r2SCAN meta-GGA run on Sn3PS4F3 (space group R3, rhombohedral) finished: volume of the unit cell (hexagonal axes) = 855.7 Å³, number of formula units Z = 3, volume per atom = 25.93 Å³
r2SCAN meta-GGA run on Ti3CdC2 (space group P63/mmc) finished: volume of the unit cell (12 atoms) = 160.1 Å³, volume per atom = 13.34 Å³
r2SCAN+rVV10 run on La5Ge2C2 (space group Pbam, orthorhombic) finished: volume of the unit cell (Z = 2) = 455.8 Å³
DFT (PBEsol) run on Ti4Ni2P3 (space group Amm2) finished: volume of the unit cell = 230.7 Å³, number of formula units Z = 2, volume per atom = 12.81 Å³
PBE+D3(BJ) run on SbNbCl8 (space group C2/m, monoclinic) finished: volume of the unit cell (Z = 2) = 531.7 Å³
PET-MAD-S 1.6 (machine-learned potential) run on AlB4N5 (space group I-4, tetragonal) finished: volume of the unit cell (Z = 2) = 133.2 Å³
r2SCAN+rVV10 run on FrLuZnTe3 (space group Cmcm, orthorhombic) finished: volume of the unit cell (Z = 4) = 850.8 Å³, volume per atom = 35.45 Å³
SevenNet-l3i5 (machine-learned potential) run on SnWO5 (space group I4mm, tetragonal) finished: volume of the unit cell (14 atoms) = 269.5 Å³, volume per atom = 19.25 Å³
r2SCAN meta-GGA run on ordered LiSr0.5Ca0.5Al3N4 (space group P4_2/m, tetragonal) finished: volume of the unit cell (36 atoms) = 405.4 Å³, volume per atom = 11.26 Å³
DFT (PBEsol) run on Ti2IrCo (space group R-3m, rhombohedral) finished: volume of the unit cell (hexagonal axes) = 165.8 Å³, number of atoms in the cell = 12
r2SCAN meta-GGA run on YOs2Si2 (space group I4/mmm, tetragonal) finished: volume of the unit cell (10 atoms) = 166.8 Å³
DFT (PBEsol) run on ordered Ba2.5Sr0.5OS2 (space group C2/m, monoclinic) finished: volume of the unit cell = 642.6 Å³, number of atoms in the cell = 24
r2SCAN meta-GGA run on KCuTe (space group P-6m2, hexagonal) finished: volume of the unit cell = 86.47 Å³, number of atoms in the cell = 3, volume per atom = 28.82 Å³
MACE-MPA-0 (machine-learned potential) run on PbSi7 (space group Cmm2, orthorhombic) finished: volume of the unit cell (Z = 2) = 385.2 Å³
r2SCAN meta-GGA run on Ni2AuIn3 (space group Cmmm, orthorhombic) finished: volume of the unit cell = 224.4 Å³, number of formula units Z = 2, volume per atom = 18.70 Å³
r2SCAN meta-GGA run on Ta2Se5 (space group Cmmm) finished: volume of the unit cell (Z = 2) = 397.5 Å³
r2SCAN+rVV10 run on CaMgTe2 (space group P-3m1, trigonal) finished: volume of the unit cell (Z = 1) = 115.9 Å³
r2SCAN meta-GGA run on Ba4As2BrI (space group R-3m, rhombohedral) finished: volume of the unit cell (hexagonal axes) = 974.3 Å³, number of formula units Z = 3, volume per atom = 40.60 Å³
DFT (PBE) run on MgZrAu2Sn2 (space group I-42d, tetragonal) finished: volume of the unit cell (24 atoms) = 552.2 Å³
PET-OMat-S (machine-learned potential) run on AgCuS (space group Cmcm) finished: volume of the unit cell = 227.2 Å³, number of atoms in the cell = 12
r2SCAN meta-GGA run on SrScPt2Zn (space group I-4m2) finished: volume of the unit cell (10 atoms) = 211.9 Å³
r2SCAN meta-GGA run on Hf2Al4C5 (space group R-3m, rhombohedral) finished: volume of the unit cell (hexagonal axes) = 389.7 Å³, number of atoms in the cell = 33, volume per atom = 11.81 Å³
optB86b-vdW run on ordered Ga0.5Al0.5Te (space group P-6m2, hexagonal) finished: volume of the unit cell = 247.0 Å³, number of atoms in the cell = 8
rev-vdW-DF2 run on CuBiNH (space group R3m, rhombohedral) finished: volume of the unit cell (hexagonal axes, 12 atoms) = 166.0 Å³, volume per atom = 13.83 Å³